Calculated properties

Within a fit to the RPA's screening (on r²SCAN's bands), PbHfO4 (Cmmm) is found to have an inverse range of the screening of 1.38 Å⁻¹. Zn2BeSe3 (Cmc21) was studied in a fit to the RPA's screening (on r²SCAN's bands), where its inverse range of the screening equals 1.24 Å⁻¹. Within a fit to the RPA's screening (on r²SCAN's bands), NbSbO5 (C2/c) is found to have an inverse range of the screening of 1.39 Å⁻¹. Within a fit to the RPA's screening (on r²SCAN's bands), C4O2S4 (P21/c) is found to have an inverse range of the screening of 1.30 Å⁻¹. AgTaF8 (Cmcm) was studied in a fit to the RPA's screening (on r²SCAN's bands), where its inverse range of the screening equals 1.35 Å⁻¹. Cu2Ga2Se3S (C2) was studied in a fit to the RPA's screening (on r²SCAN's bands), where its inverse range of the screening equals 1.24 Å⁻¹. carborundum (SiC) (P-3m1) was studied in a fit to the RPA's screening (on r²SCAN's bands), where its inverse range of the screening equals 1.42 Å⁻¹. chalcopyrite BeSnAs2 was studied in a fit to the RPA's screening (on r²SCAN's bands), where its inverse range of the screening equals 1.20 Å⁻¹.